AuSnAs in C2, no. 5 was studied in r²SCAN+rVV10, where its cell volume (Z = 4) equals 292.9 Å³.
Within HSE06, PbLa2Ti4O12 in I4/mmm, no. 139 is found to have a cell volume of 468.2 Å³ and a number of formula units Z of 2.
Ac2BiO3Br3 in P21/m was studied in r2SCAN, where its cell volume (Z = 2) equals 414.7 Å³.
Within r2SCAN, SrCuN in P4_2/mmc, no. 131 is found to have a cell volume (6 atoms) of 103.9 Å³.
Rb2PdC2 in P-3m1, no. 164 was studied in PBE, where its cell volume equals 136.5 Å³ and its number of atoms in the cell equals 5.
Within PBE, GeBi2Se2Te2 in Pmm2, no. 25 is found to have a cell volume (Z = 2) of 458.0 Å³.
sodium antimony disulfide (NaSbS2) in R-3m, no. 166 was studied in r2SCAN, where its cell volume (hexagonal axes, Z = 3) equals 273.8 Å³.
RbBaVS4 in P2_1/m, no. 11 was studied in PBE, where its cell volume (Z = 2) equals 433.7 Å³ and its volume per atom equals 30.98 Å³.
LiSmO2 in P4/mmm was studied in r2SCAN, where its cell volume equals 46.92 Å³ and its number of atoms in the cell equals 4.
LiH3NBr in P2_1, no. 4 was studied in HSE06+D3, where its cell volume (12 atoms) equals 158.5 Å³.
Within r²SCAN+D3(BJ), LaY2F3At6 in Cm, no. 8 is found to have a cell volume of 740.7 Å³, a number of formula units Z of 2 and a volume per atom of 30.86 Å³.
nickel(II) sulfide (NiS) in R-3m, no. 166 was studied in MACE-MPA-0 (machine-learned potential), where its cell volume (hexagonal axes) equals 79.86 Å³ and its number of atoms in the cell equals 6.
Ag6BiO8 in Fm-3m, no. 225 was studied in r²SCAN+rVV10, where its cell volume equals 1001 Å³ and its number of formula units Z equals 4.
Within optPBE-vdW, Pd2Ni2GeSi in P4mm, no. 99 is found to have a cell volume of 81.47 Å³ and a number of formula units Z of 1.
Within r²SCAN+U+rVV10, Fr2MoCl6 in Fm-3m, no. 225 is found to have a cell volume of 1109 Å³ and a number of atoms in the cell of 36.
NaIrTe2 in P6_3/mmc, no. 194 was studied in PBEsol, where its cell volume equals 205.7 Å³ and its number of formula units Z equals 2.